Calculated properties

GaZn2CaSi (No. 119)
functional: GAM
unit cell volume: 183.2 Å³
number of atoms in the cell: 10

YAuGe (P63mc)
functional: DFT (PBE)
unit cell volume: 127.4 Å³
number of atoms in the cell: 6

Al3ZnMg3 (No. 176)
functional: DFT (PBEsol)
volume of the unit cell (Z = 2): 254.1 Å³

InSb2Se4Br (No. 12)
functional: SCAN
cell volume (32 atoms): 903.4 Å³

Ta (Im-3m)
functional: revPBE
volume of the conventional unit cell: 37.14 Å³
number of atoms in the cell: 2
volume per atom: 18.57 Å³

ScAgC2 (P4/nmm)
functional: PET-MAD-S 1.6 (machine-learned potential)
cell volume V: 102.9 Å³
number of formula units Z: 2
volume per atom: 12.86 Å³

MoFe4 (I4/m)
functional: MACE-MPA-0 (machine-learned potential)
conventional cell volume (Z = 2): 124.8 Å³
volume per atom: 12.48 Å³

PdHf (No. 63)
functional: PET-MAD-S 1.6 (machine-learned potential)
conventional cell volume: 147.7 Å³
number of formula units Z: 4
volume per atom: 18.46 Å³

double perovskite CrCa2SbO6
functional: DFT (r2SCAN)
unit cell volume (20 atoms): 229.2 Å³

KBiS (P-3m1)
functional: optB86b-vdW
cell volume V (Z = 4): 440.0 Å³

TiZr3S8 (No. 215)
functional: hybrid DFT (HSE06)
volume of the conventional unit cell: 238.7 Å³
number of formula units Z: 1

BaMn2As2 (I4/mmm)
functional: DFT (r2SCAN)
cell volume V (10 atoms): 234.1 Å³

Mg2Zn2STe3 (Pmm2)
functional: MACE-MPA-0 (machine-learned potential)
cell volume V: 235.0 Å³
number of formula units Z: 1
volume per atom: 29.38 Å³

AgPd2Mo (No. 123)
functional: DFT (r2SCAN)
unit-cell volume (4 atoms): 61.92 Å³
volume per atom: 15.48 Å³

PtRuSc2 (No. 225)
functional: hybrid DFT (HSE06)
unit-cell volume: 268.5 Å³
number of formula units Z: 4

Zr2PbBaO6 (No. 123)
functional: DFT-LDA
volume of the unit cell (Z = 1): 141.5 Å³

SnTe2 (Fd-3m)
functional: DFT-LDA
volume of the conventional unit cell: 1420 Å³
number of formula units Z: 16
volume per atom: 29.58 Å³

HgCaAs (No. 194)
functional: DFT (PBEsol)
conventional cell volume: 140.8 Å³
number of atoms in the cell: 6

IrTlCs2Br6 (No. 225)
functional: DFT (PBEsol)
unit cell volume (40 atoms): 1348 Å³

InSe2 (No. 12)
functional: r²SCAN+D3(BJ)
cell volume (12 atoms): 313.9 Å³

RuSbO4 (No. 109)
functional: DFT (r2SCAN)
unit cell volume (24 atoms): 270.5 Å³
volume per atom: 11.27 Å³

Si6H16O4P2 (No. 2)
functional: rVV10
cell volume (28 atoms): 364.4 Å³
volume per atom: 13.02 Å³

VTaMgO2F8 (No. 8)
functional: PET-OMat-S+D3(BJ) (machine-learned potential)
cell volume V: 393.3 Å³
number of atoms in the cell: 26

Ta3NiC (Cmcm)
functional: DFT (r2SCAN)
conventional cell volume: 279.2 Å³
number of formula units Z: 4

gamma-Si3N4 (No. 227)
functional: LAK
unit-cell volume (56 atoms): 463.1 Å³
volume per atom: 8.270 Å³

MgAu3 (No. 139)
functional: r²SCAN+SOC
cell volume (Z = 2): 137.1 Å³

Sr2Ag4ZnIn3 (P-4m2)
functional: DFT (r2SCAN)
cell volume: 246.3 Å³
number of formula units Z: 1

CoSc4Te (No. 11)
functional: DFT (r2SCAN)
unit cell volume (Z = 2): 255.7 Å³
volume per atom: 21.31 Å³

ZrCoNiCu (Pmmm)
functional: DFT (r2SCAN)
unit cell volume (4 atoms): 52.22 Å³

KMgBr3 (R3m)
functional: hybrid DFT (HSE06)
cell volume V (hexagonal axes): 511.5 Å³
number of formula units Z: 3
volume per atom: 34.10 Å³

MgBaSbH (No. 129)
functional: DFT (r2SCAN)
unit cell volume (8 atoms): 207.0 Å³
volume per atom: 25.88 Å³

GaSb
functional: RPBE
unit cell volume (Z = 4): 248.2 Å³
volume per atom: 31.02 Å³